compound	functional	BSE absorption cross-section at the first Li K-edge peak [Mb]
o-lithium borohydride	the Bethe-Salpeter equation for an X-ray absorption spectrum (on r2SCAN's bands)	13.1